DFT results

compound	space group	system	functional	mobility of electrons at 300 K by AMSET [cm²/(V s)]	Seebeck coefficient with 10¹⁹ electrons per cm³ at 300 K by AMSET [μV/K]	peak power factor with electrons at 300 K by AMSET [μW/(cm K²)]
CaSnN₂	R-3m	temperature: 300, carriers: electrons, doping: 19	AMSET in r2SCAN with spin-orbit coupling	713	-92	5.7